With AM05, we obtain for RuCu2 (Cmcm, No. 63) a volume of the unit cell (12 atoms) of 146.5 Å³ and a volume per atom of 12.21 Å³.
Calculations on LiSrP3O9 (P-1, No. 2) with r²SCAN+rVV10 yield a volume of the unit cell (Z = 2) of 341.0 Å³ and a volume per atom of 12.18 Å³.
Calculations on LaInO (P4/nmm) with r²SCAN+rVV10 yield a volume of the unit cell (6 atoms) of 141.1 Å³.
Calculations on InGa3P3As (Amm2, No. 38) with MACE-MPA-0 (machine-learned potential) yield a volume of the unit cell of 367.7 Å³ and a number of formula units Z of 2.
With r²SCAN, we obtain for BaGa3Ge (I4mm, No. 107) a volume of the unit cell (10 atoms) of 226.5 Å³ and a volume per atom of 22.65 Å³.
With PBE0, we obtain for W a volume of the unit cell (2 atoms) of 31.70 Å³.
With PBEsol, we obtain for MoCoSi (F-43m) a volume of the unit cell of 165.5 Å³, a number of formula units Z of 4 and a volume per atom of 13.79 Å³.
With MACE-MPA-0 (machine-learned potential), we obtain for TiCrTe2 (P-3m1, No. 164) (remark: doubtful: it relaxed to a cell whose proportions differ from the given one's by over 8%) a volume of the unit cell of 90.80 Å³ and a number of atoms in the cell of 4.
Calculations on Ti6Si2B (P-62m, No. 189) with r²SCAN yield a volume of the unit cell of 131.2 Å³ and a number of formula units Z of 1.
Calculations on ZnSnN2 (P3m1) with HSE06 yield a volume of the unit cell (4 atoms) of 48.44 Å³.
With r²SCANh, we obtain for antifluorite Mg2Sn a volume of the unit cell of 307.1 Å³ and a number of formula units Z of 4.
With r²SCAN, we obtain for Pt5Cu6 (R-3m, No. 166) a volume of the unit cell (hexagonal axes, Z = 3) of 444.2 Å³ and a volume per atom of 13.46 Å³.
Calculations on Rh2AuAl8 (C2/m) with r²SCAN yield a volume of the unit cell of 338.1 Å³ and a number of atoms in the cell of 22.
Calculations on Ge5SSe4 (C2/m, No. 12) with HSE12s yield a volume of the unit cell (20 atoms) of 433.4 Å³ and a volume per atom of 21.67 Å³.
Calculations on Tl2MnV2Te6 (C2/m, No. 12) with r²SCAN+rVV10 yield a volume of the unit cell (22 atoms) of 651.0 Å³.
Calculations on BaSrFe2O6 (R-3m, No. 166) with PBE+U yield a volume of the unit cell (hexagonal axes) of 778.2 Å³ and a number of formula units Z of 6.